Simulation summary

We ran PET-OMat-S (machine-learned potential) on monoclinic Al$_{2}$Au$_{2}$KY in Cm, no. 8 and found that its cell volume V is 275.6 Å³, its number of atoms in the cell is 12 and its volume per atom is 22.97 Å³. We ran PBEsol on full-Heusler Ni$_{2}$SnZr and found that its cell volume V is 241.6 Å³, its number of formula units Z is 4 and its volume per atom is 15.10 Å³. When monoclinic Mn$_{2}$O$_{13}$P$_{4}$ in C2/c, no. 15 is calculated with r2SCAN+U+rVV10, the cell volume V (Z = 4) is 973.6 Å³ and the volume per atom is 12.81 Å³. When orthorhombic C$_{2}$NiY in Amm2, no. 38 is calculated with vdW-DF2, the cell volume V (8 atoms) is 104.5 Å³. We ran r2SCAN on orthorhombic Rh$_{2}$W in Immm, no. 71 and found that its cell volume V is 85.98 Å³, its number of atoms in the cell is 6 and its volume per atom is 14.33 Å³. When trigonal Ag$_{9}$BiGeIn in P3m1, no. 156 is calculated with PET-OMAD-S (machine-learned potential), the cell volume V is 217.7 Å³ and the number of formula units Z is 1. We ran PET-OMAD-S (machine-learned potential) on cubic ordered BaTe$_{0.25}$S$_{0.75}$ in Pm-3m, no. 221 and found that its cell volume V is 277.8 Å³ and its number of atoms in the cell is 8. When tetragonal As$_{3}$Cd$_{4}$Cs$_{2}$Rb$_{2}$Sb in I4mm, no. 107 is calculated with HSE06, the cell volume V (24 atoms) is 781.9 Å³. We ran r2SCAN on tetragonal AgAu$_{2}$La in I4/mmm, no. 139 and found that its cell volume V (8 atoms) is 181.0 Å³ and its volume per atom is 22.63 Å³. We ran r2SCAN+D3(BJ) on rhombohedral H$_{2}$O$_{2}$U in R-3m, no. 166 and found that its cell volume V (hexagonal axes) is 221.8 Å³ and its number of atoms in the cell is 15. When tetragonal CrPt in P4/mmm, no. 123 is calculated with PET-OMat-S (machine-learned potential), the cell volume V is 26.93 Å³ and the number of formula units Z is 1. When orthorhombic AsPRu$_{4}$Si$_{2}$Sr$_{2}$ in Amm2, no. 38 is calculated with mBEEF, the cell volume V is 366.9 Å³, the number of formula units Z is 2 and the volume per atom is 18.35 Å³.